First-principles data

* Hg7Cd24MoTe32 (space group P-42m, No. 111): r²SCAN+rVV10 energy of formation -0.4 eV per atom
* Ru2InPb3 (space group Fmmm, No. 69): PBEsol+DMFT largest lasting moment of a d shell in the paramagnet 0.179 μB, largest instantaneous moment of a d shell 1.480 μB, mass enhancement of the quasiparticles 1.179